Computed values

| Compound | Space group | Method | Isochoric heat capacity C<sub>V</sub> at T = 50 K [J/(mol K)] | Isochoric heat capacity C<sub>V</sub> at T = 100 K [J/(mol K)] | Isochoric heat capacity C<sub>V</sub> at T = 200 K [J/(mol K)] | Isochoric heat capacity C<sub>V</sub> at T = 298 K [J/(mol K)] | Isochoric heat capacity C<sub>V</sub> at T = 600 K [J/(mol K)] | Isochoric heat capacity C<sub>V</sub> at T = 1000 K [J/(mol K)] | measured |
|---|---|---|---|---|---|---|---|---|---|
| SrZr(PO<sub>4</sub>)<sub>2</sub> | P-1 | r²SCAN | 35 | 88 | 157 | 199 | 260 | 283 | - |
| Y<sub>2</sub>ZnSe<sub>4</sub> | Fd-3m | r2SCAN+rVV10 | 62.3 | 124.6 | 158.9 | 167.3 | 172.9 | 173.6 | - |
| MnNiSi | Pnma | r²SCAN | 8.4 | 31.2 | 56.1 | 65.1 | 72.3 | 73.8 | - |
| K2Sn2O3 | I213 | r²SCAN | 49.0 | 100.8 | 139.3 | 154.7 | 168.7 | 172.2 | - |
| CuSc5S8 | F-43m | r²SCAN | 63 | 171 | 279 | 314 | 340 | 346 | - |
| double perovskite Ba<sub>2</sub>YSbO<sub>6</sub> | - | r²SCAN | 49 | 107 | 173 | 204 | 235 | 244 | - |
| BaMn<sub>3</sub>(PO<sub>4</sub>)<sub>3</sub> | Imma | r2SCAN+U | 51 | 141 | 256 | 325 | 418 | 450 | - |
| Zn<sub>2</sub>AlCr<sub>3</sub>Se<sub>8</sub> | R-3m | r²SCAN | 85 | 207 | 300 | 325 | 343 | 347 | - |
| Ca<sub>2</sub>Cu<sub>2</sub>ZrS<sub>5</sub> | C2/m | r²SCAN | 64 | 143 | 210 | 230 | 244 | 248 | - |
| ScV<sub>2</sub>O<sub>6</sub> | Cm | r2SCAN+U | 22.5 | 65.7 | 128.7 | 162.9 | 203.4 | 216.0 | - |
| Li<sub>4</sub>SrCaSi<sub>2</sub>O<sub>8</sub> | Pbcm | r²SCAN | 27 | 91 | 205 | 274 | 357 | 382 | - |
| Hf<sub>4</sub>CN<sub>3</sub> | Pm-3m | r²SCAN | 32.0 | 75.2 | 126.4 | 156.8 | 186.4 | 194.4 | - |
| kagome FeSn | P6/mmm | r²SCAN | 15.0 | 32.6 | 44.2 | 47.2 | 49.2 | 49.6 | - |
| SmRh<sub>4</sub>B<sub>4</sub> | P4<sub>2</sub>/nmc | r²SCAN | 41.4 | 95.4 | 157.5 | 186.3 | 213.3 | 220.5 | - |
| CaYP<sub>7</sub>O<sub>20</sub> | C2/c | r²SCAN | 90 | 194 | 351 | 452 | 609 | 676 | - |
| Co<sub>2</sub>TeO<sub>3</sub> | C2/c | r2SCAN+U | 28.8 | 61.8 | 103.2 | 123.0 | 141.6 | 146.4 | - |
| V<sub>5</sub>Si<sub>3</sub> | P6<sub>3</sub>/mcm | r²SCAN | 16.8 | 69.6 | 140.8 | 168.0 | 191.2 | 196.0 | V5Si3 (I4/mcm): heat capacity = 171.12 J/(mol K) (298.15 K) |
| Na<sub>2</sub>PtF<sub>6</sub> | P321 | r²SCAN | 45.0 | 99.9 | 161.1 | 188.1 | 213.3 | 220.5 | - |
| K<sub>4</sub>CdCl<sub>6</sub> | R-3c | r2SCAN+rVV10 | 113 | 207 | 254 | 265 | 272 | 274 | - |
| MgZnSeS | P3m1 | r²SCAN | 26.4 | 54.8 | 82.4 | 91.2 | 97.6 | 98.8 | - |
| Cd<sub>4</sub>Be<sub>3</sub>Si<sub>3</sub>O<sub>12</sub>S | P-43n | r²SCAN | 74 | 161 | 290 | 380 | 501 | 545 | - |
| Mn<sub>2</sub>VGa | Fm-3m | r²SCAN | 19.6 | 56.8 | 85.2 | 92.8 | 98.0 | 99.2 | - |
| RbSr<sub>4</sub>(BO<sub>3</sub>)<sub>3</sub> | Ama2 | r²SCAN | 65 | 160 | 252 | 301 | 372 | 403 | - |
| LiAlAs<sub>2</sub>O<sub>7</sub> | C2 | r²SCAN | 21 | 68 | 144 | 189 | 244 | 263 | - |
| LaNiP | P6<sub>3</sub>/mmc | r²SCAN | 21.9 | 46.8 | 64.8 | 69.9 | 73.5 | 74.4 | - |
| SrMg<sub>5</sub>P<sub>4</sub> | P-3m1 | r²SCAN | 41 | 118 | 198 | 224 | 243 | 247 | - |
| SrGa<sub>3</sub>(BO<sub>3</sub>)<sub>4</sub> | R32 | r²SCAN | 38 | 126 | 250 | 322 | 426 | 468 | - |
| Hf<sub>5</sub>CuSb<sub>3</sub> | P6<sub>3</sub>/mcm | r²SCAN | 87.3 | 167.4 | 207.9 | 216.9 | 222.3 | 224.1 | - |
| PdCr2O6 | Pnnm | r2SCAN+U | 9.9 | 42.3 | 114.3 | 158.4 | 204.3 | 216.9 | - |
| K<sub>4</sub>Fe<sub>2</sub>O<sub>5</sub> | P2<sub>1</sub>/c | r2SCAN+U | 55 | 129 | 202 | 233 | 262 | 270 | - |
| ZnAlON | Pca2<sub>1</sub> | r²SCAN | 10.8 | 27.2 | 52.8 | 69.6 | 89.6 | 96.0 | - |
| Zr<sub>5</sub>Pt<sub>3</sub> | P6<sub>3</sub>/mcm | r²SCAN | 91.2 | 155.2 | 186.4 | 193.6 | 197.6 | 199.2 | - |